Computed values

With DFT-r2SCAN, we obtain for Sc2CrAl3 (R-3m) a formation energy relative to the convex hull of 0.0 meV/atom, a cohesive energy of 4.18 eV/atom, an electronic DOS g(EF) of 0.66 per eV per atom, an unrenormalized Sommerfeld coefficient γ0 of 9.30 mJ/(mol K²) and a density of 3.44 g/cm^3.

With DFT-r2SCAN, we obtain for Ba2AuGa3Sn4 (P-4m2) a formation energy relative to the convex hull of 39 meV/atom, a cohesive energy of 3.39 eV/atom, an electronic DOS g(EF) of 0.30 per eV per atom, an unrenormalized Sommerfeld coefficient γ0 of 7.1 mJ/(mol K²), a density of 7.11 g/cm^3 and an energy of formation including the spin-orbit interaction of -0.484 eV/atom.

With DFT-r2SCAN, we obtain for CuMnSSe (R3m) a formation energy relative to the convex hull of 38 meV/atom, a cohesive energy of 3.78 eV/atom, an electronic DOS g(EF) of 0.49 per eV per atom, an unrenormalized Sommerfeld coefficient γ0 of 4.60 mJ/(mol K²) and a density of 4.62 g/cm^3.

Calculations on Al2MgZn4 (I4/mmm) with DFT-r2SCAN yield a formation energy relative to the convex hull of 83 meV/atom, a cohesive energy of 2.10 eV/atom, an electronic DOS g(EF) of 0.27 per eV per atom, an unrenormalized Sommerfeld coefficient γ0 of 4.48 mJ/(mol K²) and a density of 5.04 g/cm^3.